| compound | space group | system | functional | result | expt. |
|---|---|---|---|---|---|
| In₂SiS₃ | P1̄ | - | r²SCAN+rVV10 | D_calc 3.91 g cm⁻³; decomposition energy (negative if stable) 89 meV atom⁻¹; cohesive energy (E_coh) 3.79 eV per atom | - |
| ZnBiO₂I | Amm2 | - | r²SCAN+rVV10 | D_calc 7.40 g cm⁻³; cohesive energy (E_coh) 3.48 eV per atom | - |
| CuPS₃ | P4₂/mnm | - | r2SCAN | D_calc 3.00 g cm⁻³; decomposition energy (negative if stable) -7 meV atom⁻¹; cohesive energy (E_coh) 3.54 eV per atom | - |
| TaCu₂KS₄ | Ama2 | - | PBE | D_calc 4.00 g cm⁻³; decomposition energy (negative if stable) -2 meV atom⁻¹; cohesive energy (E_coh) 4.41 eV per atom | - |
| Rb₂NbO₆As | C222₁ | - | r2SCAN | D_calc 4.07 g cm⁻³; cohesive energy (E_coh) 5.00 eV per atom | - |
| Cs2SrCaBr6 | C2/m | - | optB86b-vdW | D_calc 3.97 g cm⁻³; decomposition energy (negative if stable) 6 meV atom⁻¹ | - |
| Sn₂Rh₂Ti₂Mg | I4̄2d | - | r2SCAN | D_calc 7.60 g cm⁻³; decomposition energy (negative if stable) -19 meV atom⁻¹; cohesive energy (E_coh) 4.72 eV per atom | - |
| BaAuGe | P-6m2 | - | r2SCAN | D_calc 7.97 g cm⁻³; cohesive energy (E_coh) 3.84 eV per atom; Fermi-level density of states 0.79 per eV per atom | - |
| SnAg₃ | P6₃/mmc | - | r2SCAN | D_calc 9.74 g cm⁻³; decomposition energy (negative if stable) 24 meV atom⁻¹; cohesive energy (E_coh) 2.94 eV per atom; Fermi-level density of states 0.27 per eV per atom | SnAg3 (Pmmn): density 9.83 g/cm³ (aged filings) |
| Al₂InNaSe₄ | I422 | - | r2SCAN | D_calc 4.26 g cm⁻³; decomposition energy (negative if stable) 51 meV atom⁻¹; cohesive energy (E_coh) 3.58 eV per atom | - |
| CaSiO₃-walstromite | - | - | r2SCAN | D_calc 3.08 g cm⁻³; decomposition energy (negative if stable) 14 meV atom⁻¹; cohesive energy (E_coh) 6.32 eV per atom | density 2.85 g/cm³ (wollastonite, powder) |
| Cs3BAs2 | C2/c | - | PBE | D_calc 3.80 g cm⁻³; decomposition energy (negative if stable) -39 meV atom⁻¹; cohesive energy (E_coh) 2.76 eV per atom | Cs3BAs2 (monoclinic): density 3.929 g/cm³ (single crystal, X-ray density) |
| Ga₅Rh₄Ru | C2/m | - | PBE | D_calc 10.28 g cm⁻³; decomposition energy (negative if stable) -17 meV atom⁻¹; cohesive energy (E_coh) 4.90 eV per atom; Fermi-level density of states 0.22 per eV per atom | - |
| NaCs₂BP₂ | C2/m | - | r²SCAN+rVV10 | D_calc 3.21 g cm⁻³; decomposition energy (negative if stable) -8 meV atom⁻¹; cohesive energy (E_coh) 3.24 eV per atom | - |
| NbRhO₄ | I4₁md | - | PBE | D_calc 6.29 g cm⁻³; decomposition energy (negative if stable) 23 meV atom⁻¹; cohesive energy (E_coh) 6.04 eV per atom | - |
| lautite (CuAsS) | - | - | r²SCAN+D4 | D_calc 4.97 g cm⁻³; decomposition energy (negative if stable) -24 meV atom⁻¹ | CuAsS (lautite, Pna21): density 4.9 g/cm³ |
| ReWB₂ | Amm2 | spin-restricted | r2SCAN | D_calc 16.00 g cm⁻³; cohesive energy (E_coh) 7.19 eV per atom; Fermi-level density of states 0.39 per eV per atom | - |
| TlAuLa₂ | Pmma | - | r2SCAN | D_calc 9.71 g cm⁻³; decomposition energy (negative if stable) 49 meV atom⁻¹; cohesive energy (E_coh) 4.00 eV per atom; Fermi-level density of states 0.96 per eV per atom | - |
| Fe₂IBr₃ | P1 | - | PBE+U | D_calc 4.03 g cm⁻³ | - |
| ReTl₃O₅ | P6₃mc | - | r2SCAN | D_calc 7.72 g cm⁻³; cohesive energy (E_coh) 4.37 eV per atom | - |
| ZnHgTe₂ | R3m | - | PBE | D_calc 6.531 g cm⁻³; average nearest-neighbor distance 2.746 Å; lattice parameter a 4.537 Å; cell parameter along the c axis 44.60 Å; mean bond length between the Te site and its 4 nearest neighbours 2.784 Å | - |
| ilmenite SnCdO₃ | - | - | r²SCAN+U | D_calc 7.13 g cm⁻³; decomposition energy (negative if stable) 1 meV atom⁻¹ | SnCdO3 (perovskite type, Pnma): density 7.615 g/cm³ (X-ray cell volume) |
| chalcopyrite CdSiAs2 | I-42d | - | r2SCAN | D_calc 5.04 g cm⁻³; decomposition energy (negative if stable) -48 meV atom⁻¹; cohesive energy (E_coh) 3.07 eV per atom | density 5.117 g/cm³ (chalcopyrite, X-ray) |
| U₂Y₅O₁₂ | P1 | - | r²SCAN+U | D_calc 6.81 g cm⁻³; decomposition energy (negative if stable) -27 meV atom⁻¹ | - |
| Zn₂NiLi₆Si₃ | Imm2 | - | PBEsol | D_calc 3.50 g cm⁻³; Fermi-level density of states 0.22 per eV per atom | - |
| Al₇Li₂Si₃As₄ | I4̄m2 | - | r2SCAN | D_calc 2.93 g cm⁻³; cohesive energy (E_coh) 3.72 eV per atom; Fermi-level density of states 0.151 per eV per atom | - |
| CrInF₃ | I4/mcm | - | r²SCAN+U | D_calc 4.84 g cm⁻³; decomposition energy (negative if stable) 129 meV atom⁻¹ | - |
| GaNbTe | P4/nmm | - | r2SCAN | D_calc 7.44 g cm⁻³; decomposition energy (negative if stable) 101 meV atom⁻¹; cohesive energy (E_coh) 4.24 eV per atom; Fermi-level density of states 0.38 per eV per atom | - |
| ReNaN₂ | R3m | - | r2SCAN | D_calc 9.38 g cm⁻³; cohesive energy (E_coh) 5.03 eV per atom | - |
| Lu(OH)2Cl | P21/m | - | r²SCAN+rVV10 | D_calc 5.99 g cm⁻³; decomposition energy (negative if stable) -47 meV atom⁻¹; cohesive energy (E_coh) 5.01 eV per atom | - |
| AgHg2GaO4 | P2/m | - | r2SCAN | D_calc 8.90 g cm⁻³; decomposition energy (negative if stable) 186 meV atom⁻¹; cohesive energy (E_coh) 2.98 eV per atom | - |
| TlCoMn3O8 | Cm | - | r²SCAN+rVV10 | D_calc 6.89 g cm⁻³; decomposition energy (negative if stable) -33 meV atom⁻¹; cohesive energy (E_coh) 4.96 eV per atom | - |